When MnSc$_{2}$O$_{4}$ [Fd$\bar{3}$m, #227] is calculated with r²SCAN+U, the field gradient's asymmetry (O) is 0.00, the quadrupole coupling size (O) is 1.31 MHz and the highest NQR line (O) is 0.394 MHz.

We ran r²SCAN on Sr$_{4}$Ca [C2/m, #12] and found that its field gradient's asymmetry (Ca) is 0.59.

We ran r²SCAN on MgTiPd$_{2}$Cu$_{2}$Al$_{2}$ [P$\bar{4}$m2, #115] and found that its field gradient's asymmetry (Pd) is 0.23, its quadrupole coupling size (Pd) is 31.0 MHz, its highest NQR line (Pd) is 9.21 MHz, its field gradient Vzz (Cu) is 1.32 ×10²¹ V/m², its field gradient's asymmetry (Cu) is 0.25 and its quadrupole coupling size (Cu) is 7.03 MHz.

We ran r²SCAN on Hf$_{2}$FeAu [P4/mmm, #123] and found that its field gradient's asymmetry (Hf) is 0.00, its field gradient Vzz (Fe) is 1.98 ×10²¹ V/m² and its field gradient's asymmetry (Fe) is 0.00.

We ran r²SCAN+U on SrLa$_{3}$Mn$_{4}$O$_{12}$ [Im$\bar{3}$m, #229] and found that its field gradient's asymmetry (Mn) is 0.00, its quadrupole coupling size (Mn) is 3.10 MHz, its highest NQR line (Mn) is 0.929 MHz, its field gradient Vzz (O) is 7.03 ×10²¹ V/m², its field gradient's asymmetry (O) is 0.15 and its quadrupole coupling size (O) is 4.35 MHz.

When BaZr$_{3}$O$_{4}$F$_{6}$ [Fm$\bar{3}$m, #225] is calculated with r²SCAN, the field gradient's asymmetry (O) is 0.00, the quadrupole coupling size (O) is 0.753 MHz, the highest NQR line (O) is 0.226 MHz, the field gradient Vzz (F) is 8.44 ×10²¹ V/m² and the field gradient's asymmetry (F) is 0.05.

When HfPt$_{2}$Cu [I4/mmm, #139] is calculated with r²SCAN, the field gradient's asymmetry (Hf) is 0.00, the field gradient Vzz (Cu) is -3.90 ×10²¹ V/m² and the field gradient's asymmetry (Cu) is 0.00.

We ran r²SCAN on KCdAu$_{3}$(CN)$_{6}$ [P312, #149] and found that its field gradient's asymmetry (C) is 0.04, its field gradient Vzz (N) is -6.39 ×10²¹ V/m², its field gradient's asymmetry (N) is 0.04, its quadrupole coupling size (N) is 3.16 MHz and its highest NQR line (N) is 2.40 MHz.

We ran r²SCAN on Mg2Au4ZnAl [R-3m] and found that its field gradient's asymmetry (Al) is 0.00, its quadrupole coupling size (Al) is 0.586 MHz and its highest NQR line (Al) is 0.176 MHz.

When BaSr$_{2}$CaCu [P4/mmm, #123] is calculated with r²SCAN, the field gradient's asymmetry (Ca) is 0.00, the quadrupole coupling size (Ca) is 2.77 MHz, the highest NQR line (Ca) is 0.594 MHz, the field gradient Vzz (Cu) is -0.18 ×10²¹ V/m², the field gradient's asymmetry (Cu) is 0.00 and the quadrupole coupling size (Cu) is 0.972 MHz.